Q: What does r2SCAN give for OS3Sc8Se4 (No. 166)?
A: The V/N is 18.2 Å³/atom.

Task: estimate the PBEsol result for F6LiSb (No. 225).
Answer: lowest Γ-point phonon frequency excluding acoustic modes (imaginary reported as negative) -40.55 cm^-1, average electronic part of the relative permittivity 1.931, n∞ (orientational average) 1.389 and optical anisotropy Δn (ne − no) 0.000